First-principles data

formula  space group  case  method  remark  result
TiGeTe6  C2/m  interstitial H  r2SCAN+rVV10, against HSE06's band edges  -  trap depth of the deepest defect level, relative to the nearest band edge 0.11 eV; E_C − E_D 0.11 eV; E_A − E_V 0.45 eV; H⁺ interstitial formation energy at the valence band edge 1.30 eV
CsTmP4O12·6H2O  No. 15  -  r²SCAN  -  average QTAIM atomic volume of Cs 34.6 Å³; average QTAIM atomic volume of Tm 11.8 Å³; average QTAIM atomic volume of H 1.8 Å³; average QTAIM atomic volume of P 2.9 Å³; average QTAIM atomic volume of O 17.2 Å³
Ir-Sn compound Ir2Sn3  No. 194  -  r²SCAN  -  partial DOS of Ir 5d states at E_F per eV and Ir atom 0.34; partial DOS of Sn 5s states at E_F per eV and Sn atom 0.039; partial DOS of Sn 5p states at E_F per eV and Sn atom 0.23
ullmannite-type BiIrS  -  free holes  r2SCAN with spin–orbit coupling  The undoped crystal's own electrons and holes change the coefficient by 10 μV/K or more up to 10¹⁹ per cm³ at 900 K, and the second set's often at heavier doping and lower temperature too. Those values hang on the gap, and on giving electrons and holes the same relaxation time. r2SCAN usually makes a gap too narrow. HSE06 gives these bands a gap of 1.20 eV  maximum S²σ/τ at 300 K 16 ×10¹⁰ W/(m K² s); maximum S²σ/τ at 600 K 37 ×10¹⁰ W/(m K² s); maximum S²σ/τ at 900 K 50 ×10¹⁰ W/(m K² s)